## Ca5P3 in Pnma, No. 62
r2SCAN+rVV10 results
n(P 3p) per atom summed over filled states: 4.9
occupied P 3p band centre relative to the VBM: -2.39 eV

## MnC12N4H8Se2Cl2 in P-1, No. 2
r2SCAN+rVV10 results
n(H 1s) per atom summed over filled states: 0.7
occupied H 1s band centre relative to the VBM: -6.33 eV
n(Se 4p) per atom summed over filled states: 3.1
occupied Se 4p band centre relative to the VBM: -4.01 eV
n(Cl 3p) per atom summed over filled states: 5.6
occupied Cl 3p band centre relative to the VBM: -2.72 eV

## Tl2MgRh3F12 in R-3m
r²SCAN results
n(F 2p) per atom summed over filled states: 5.6
occupied F 2p band center relative to the Fermi level: -6.12 eV

## Rb3Ac(AsO4)2 in P-3m1, No. 164
r²SCAN results
n(As 4s) per atom summed over filled states: 0.5
occupied As 4s band centre relative to the VBM: -7.49 eV
n(As 4p) per atom summed over filled states: 1.2
occupied As 4p band centre relative to the VBM: -4.02 eV
n(O 2p) per atom summed over filled states: 4.9
occupied O 2p band centre relative to the VBM: -1.77 eV

## Mg2TlIn in R-3m, No. 166
r²SCAN results
n(Tl 6s) per atom summed over filled states: 1.6
occupied Tl 6s band center relative to the Fermi level: -6.40 eV
n(Tl 6p) per atom summed over filled states: 2.6
occupied Tl 6p band center relative to the Fermi level: -2.68 eV
n(In 5s) per atom summed over filled states: 1.5
occupied In 5s band center relative to the Fermi level: -5.14 eV

## C7H8FNO2S in P21/c, No. 14
r2SCAN+rVV10 results
n(N 2p) per atom summed over filled states: 4.0
occupied N 2p band centre relative to the VBM: -4.92 eV
n(S 3p) per atom summed over filled states: 1.5
occupied S 3p band centre relative to the VBM: -6.86 eV
n(F 2p) per atom summed over filled states: 5.3
occupied F 2p band centre relative to the VBM: -5.63 eV

## Cs7SbH2Br2 in Imm2
r2SCAN+rVV10 results
n(H 1s) per atom summed over filled states: 1.6
occupied H 1s band centre relative to the VBM: -2.21 eV
n(Br 4p) per atom summed over filled states: 5.8
occupied Br 4p band centre relative to the VBM: -4.37 eV

## BaHgZnF6 in P312, No. 149
r²SCAN results
n(F 2p) per atom summed over filled states: 5.8
occupied F 2p band centre relative to the VBM: -2.24 eV

## KNaGdNbO5 in P4/nmm, No. 129
r²SCAN results
n(K 3p) per atom summed over filled states: 6.0
occupied K 3p band centre relative to the VBM: -13.08 eV
n(Gd 5d) per atom summed over filled states: 1.1
occupied Gd 5d band centre relative to the VBM: -3.02 eV
n(Gd 4f) per atom summed over filled states: 7.1
occupied Gd 4f band centre relative to the VBM: -2.73 eV

## La2PtCu in Pmc21, No. 26
r²SCAN results
n(La 5d) per atom summed over filled states: 2.2
occupied La 5d band center relative to the Fermi level: -2.14 eV
n(La 4f) per atom summed over filled states: 0.2
occupied La 4f band center relative to the Fermi level: -2.15 eV
n(Pt 5d) per atom summed over filled states: 8.9
occupied Pt 5d band center relative to the Fermi level: -3.48 eV

## Hf2TiIn in I4/mmm
r²SCAN results
n(In 5p) per atom summed over filled states: 2.6
occupied In 5p band center relative to the Fermi level: -2.59 eV

## GdAcV2O8 in I-4m2, No. 119
r²SCAN results
n(Ac 5f) per atom summed over filled states: 0.4
occupied Ac 5f band centre relative to the VBM: -1.73 eV
n(V 3d) per atom summed over filled states: 2.9
occupied V 3d band centre relative to the VBM: -2.88 eV
n(O 2p) per atom summed over filled states: 4.8
occupied O 2p band centre relative to the VBM: -1.84 eV

## Ti2PtIn in P4/mmm, No. 123
r²SCAN results
n(Ti 3d) per atom summed over filled states: 2.9
occupied Ti 3d band center relative to the Fermi level: -1.67 eV
n(Pt 5d) per atom summed over filled states: 8.9
occupied Pt 5d band center relative to the Fermi level: -3.66 eV
n(In 5s) per atom summed over filled states: 1.2
occupied In 5s band center relative to the Fermi level: -6.53 eV

## Na3PaU2S6 in C2/m, No. 12
r²SCAN results
n(Pa 6d) per atom summed over filled states: 2.5
n(Pa 5f) per atom summed over filled states: 1.8
occupied Pa 5f band center relative to the Fermi level: -1.49 eV
n(U 6d) per atom summed over filled states: 2.3
n(U 5f) per atom summed over filled states: 3.0
occupied U 5f band center relative to the Fermi level: -1.06 eV

## Pb6O(BO3)3F in Pbcm, No. 57
r²SCAN results
n(Pb 6s) per atom summed over filled states: 1.8
occupied Pb 6s band centre relative to the VBM: -5.49 eV
n(Pb 6p) per atom summed over filled states: 1.0
occupied Pb 6p band centre relative to the VBM: -2.81 eV
n(B 2p) per atom summed over filled states: 1.0
occupied B 2p band centre relative to the VBM: -4.42 eV

## Cs3CaIn2Br9 in P-3m1, No. 164
r2SCAN+rVV10 results
n(Cs 5p) per atom summed over filled states: 6.0
occupied Cs 5p band center relative to the Fermi level: -9.21 eV
n(In 5s) per atom summed over filled states: 1.4
occupied In 5s band center relative to the Fermi level: -4.76 eV
n(In 5p) per atom summed over filled states: 1.3
n(Br 4p) per atom summed over filled states: 5.6

## Sc3Zr3RuBi2 in P-62m
r²SCAN results
n(Bi 6s) per atom summed over filled states: 1.6
occupied Bi 6s band center relative to the Fermi level: -11.53 eV
n(Bi 6p) per atom summed over filled states: 3.9
occupied Bi 6p band center relative to the Fermi level: -3.21 eV

## La4CuSn8 in Pmm2, No. 25
r²SCAN results
n(La 5d) per atom summed over filled states: 2.2
occupied La 5d band center relative to the Fermi level: -1.87 eV
n(La 4f) per atom summed over filled states: 0.1
occupied La 4f band center relative to the Fermi level: -1.31 eV
n(Cu 3d) per atom summed over filled states: 9.7
occupied Cu 3d band center relative to the Fermi level: -3.39 eV

## Pu3Au4Zn2 in C2/m
r²SCAN results
n(Pu 6d) per atom summed over filled states: 2.6
occupied Pu 6d band center relative to the Fermi level: -2.97 eV
n(Pu 5f) per atom summed over filled states: 5.5
occupied Pu 5f band center relative to the Fermi level: -1.06 eV
n(Au 5d) per atom summed over filled states: 9.6
occupied Au 5d band center relative to the Fermi level: -4.97 eV

## Nd10Au3As8O10 in I4/m, No. 87
r²SCAN results
n(Nd 5d) per atom summed over filled states: 1.4
occupied Nd 5d band center relative to the Fermi level: -4.53 eV
n(Au 5d) per atom summed over filled states: 9.5
occupied Au 5d band center relative to the Fermi level: -5.37 eV
n(As 4s) per atom summed over filled states: 1.7
occupied As 4s band center relative to the Fermi level: -11.00 eV

## Cs2MgZnSb2 in Ibam
r2SCAN+rVV10 results
n(Sb 5p) per atom summed over filled states: 4.8
occupied Sb 5p band centre relative to the VBM: -1.73 eV

## Hf2Zn3Ga in Fmmm, No. 69
r²SCAN results
n(Ga 4p) per atom summed over filled states: 3.1
occupied Ga 4p band center relative to the Fermi level: -3.11 eV

## Sr5MnFe4O10 in Fmmm, No. 69
r2SCAN+U results
n(Mn 3d) per atom summed over filled states: 5.2
occupied Mn 3d band centre relative to the VBM: -3.37 eV
n(Fe 3d) per atom summed over filled states: 6.1
occupied Fe 3d band centre relative to the VBM: -4.62 eV
n(O 2p) per atom summed over filled states: 5.3
occupied O 2p band centre relative to the VBM: -3.55 eV

## Sr2AgZn6Al in C2/m
r²SCAN results
n(Ag 4d) per atom summed over filled states: 9.9
occupied Ag 4d band center relative to the Fermi level: -5.08 eV
n(Zn 3d) per atom summed over filled states: 10
occupied Zn 3d band center relative to the Fermi level: -7.54 eV
n(Al 3p) per atom summed over filled states: 3.5
occupied Al 3p band center relative to the Fermi level: -2.42 eV